Simulation summary

Task: estimate the r2SCAN result for monoclinic Y4Fe6NiSi9 [C2, no. 5].
Answer: theoretical VBM–CBM gap 0.00 eV

Q: What does r2SCAN+rVV10 give for orthorhombic CsReBr4 [Pbca, no. 61]?
A: The cesium 5p occupation number per atom is 6.0, the cesium 5p band centre (filled states only, valence band top at zero) is -7.27 eV, the rhenium 5d occupation number per atom is 5.4, the rhenium 5d band centre (filled states only, valence band top at zero) is -3.03 eV, the bromine 4p occupation number per atom is 5.4 and the bromine 4p band centre (filled states only, valence band top at zero) is -2.31 eV.

Task: estimate the r2SCAN result for cubic W2MoTc [Fm-3m, no. 225].
Answer: theoretical density 15.12 g/cc, cohesive energy per atom 6.94 eV atom⁻¹ and total DOS at the Fermi energy 0.729 per eV per atom

Task: estimate the r2SCAN result for FePd6Pt [P4/mmm].
Answer: closest Pd–Pd contact distance 2.71 angstrom, shortest Fe–Pd bond length 2.72 angstrom and shortest Pd–Pt bond length 2.76 angstrom

Q: What does WC give for orthorhombic BaZnO2 [Cmcm, no. 63] (biaxially strained by -1.5% in the (001) plane, cell otherwise fixed)?
A: The strain energy per atom is 6.452 meV per atom and the mean in-plane normal stress in the tension-positive convention is -4.572 GPa.

Q: What does HISS give for monoclinic Fe2Ir5Ni2 [C2/m, no. 12] (remark: not the ground state)?
A: The theoretical VBM–CBM gap is 0.00 eV.

Task: estimate the MACE-MPA-0 (machine-learned potential) result for UAsTe [P4/nmm] (+4.5% biaxial strain in the (001) plane).
Answer: strain energy per atom 34.95 meV per atom and mean in-plane normal stress in the tension-positive convention 4.785 GPa

Task: estimate the r2SCAN result for neutral Vac_Rh in hexagonal V2RhC [P63/mmc, no. 194] (in the rhodium-rich limit).
Answer: formation energy before relaxation 3.25 eV and change in total magnetic moment 0.0 Bohr magnetons

Task: estimate the DD-RSH-CAM result for Mo on As's site in SrAs2O6 [P-31m].
Answer: charge-state transition level (0/+) referenced to the VBM 3.60 eV and charge-state transition level (0/+) under the CBM 4.01 eV

Task: estimate the r2SCAN result for monoclinic La2RuZn [P21/m, no. 11] (remark: elastically unstable).
Answer: elastic tensor component C44 -3.1 GPa, elastic tensor component C55 12.8 GPa, elastic tensor component C66 5.6 GPa, elastic tensor component C15 4.0 GPa, elastic tensor component C25 -0.4 GPa and elastic tensor component C35 1.8 GPa

Q: What does r2SCAN give for the (110) surface of Fe2CoRu [Fm-3m]?
A: The vacuum work function is 4.73 eV.

Task: estimate the HSE06 result for tetragonal BeNi2Si [P4/mmm, no. 123].
Answer: lowest ω_opt(Γ) (< 0 if imaginary) 146.2 cm^-1

Q: What does r2SCAN give for tetragonal Ca2Pt3ZnSi4 [P-4m2, no. 115]?
A: The TCR at 300 K is 0.37 % per K, the resistivity ρ at T = 77 K is 4.2 μΩ cm, the resistivity of a 8 nm nanowire along the most favorable of the three axes at 300 K is 32 μΩ cm, the current-weighted electron mean free path at 300 K is 5.7 nm, the Drude relaxation time at 300 K is 7.3 fs and the electronic part of the thermal conductivity at 300 K derived from the electrical resistivity via the W–F law is 30 W/m-K.

Task: estimate the rSCAN result for monoclinic Na2CaSnSTe3 [Cm, no. 8] (biaxially strained by +3% in the (100) plane, cell otherwise fixed).
Answer: theoretical smallest direct gap 1.316 eV

Q: What does r2SCAN give for rhombohedral MgGe2 [R-3m, no. 166]?
A: The formation energy per atom is -0.05 eV atom⁻¹.

Task: estimate the r2SCAN result for tetragonal Fe2AlGe [P4/mmm, no. 123].
Answer: theoretical density 7.14 g/cc

Task: estimate the r2SCAN result for orthorhombic Na2InGaH4 [Amm2, no. 38] (remark: doubtful: two programs disagree under PBEsol).
Answer: mean electronic dielectric constant ε∞ 6.258 and static refractive index n(0) averaged over directions 2.502

Task: estimate the r2SCAN + spin-orbit coupling result for orthorhombic Na2CuP [Cmcm, no. 63] (remark: The undoped crystal's own electrons and holes change the coefficient by 10 μV/K or more up to 10¹⁹ per cm³ at 900 K, and the second set's often at heavier doping and lower temperature too. Those values hang on the gap, and on giving electrons and holes the same relaxation time. r2SCAN usually makes a gap too narrow. HSE06 gives these bands a gap of 1.31 eV).
Answer: undoped thermopower S at 600 K with relaxation time inversely proportional to the DOS -670 μV/K and undoped thermopower S at 900 K with relaxation time inversely proportional to the DOS -462 μV/K

Q: What does r2SCAN give for rhombohedral KCdAsO4 [R-3, no. 148]?
A: The zz component of the As electric-field-gradient tensor in its principal axis system is -6.18 ×10²¹ V/m², the EFG asymmetry (As) is 0.00, the modulus of the arsenic nuclear quadrupole coupling e²Qq/h is 46.5 MHz and the highest pure quadrupole resonance frequency of arsenic is 23.2 MHz.

Q: What does PBEsol give for orthorhombic MoCo2 (001) [Cmcm, no. 63] (d_slab = 10.2 Å)?
A: The net spin moment is 0.28 μB per atom.

Task: estimate the HSE06 result for monoclinic Zr2FePtSbAs [Cc, no. 9].
Answer: average distance from Sb to its 10 nearest neighbors 2.901 angstrom and average distance from As to its 10 nearest neighbors 2.863 angstrom

Q: What does PBEsol give for rhombohedral Tl2Ga2AlAs5 [R3m, no. 160] (in the unit cell of Tl2Ga2AlSb5) (remark: without LO-TO splitting)?
A: The maximum zone-center phonon frequency (no LO-TO splitting) is 278 cm^-1.

Q: What does r2SCAN give for monoclinic YCd4O(BO3)3 [Cm, no. 8]?
A: The electron band mass is 0.41 mₑ.

Task: estimate the r2SCAN result for monoclinic CmTiO4 [P2/c, no. 13].
Answer: average Bader charge of Cm 2.34 e, mean atoms-in-molecules (AIM) charge on Ti 2.33 e and mean atoms-in-molecules (AIM) charge on O -1.17 e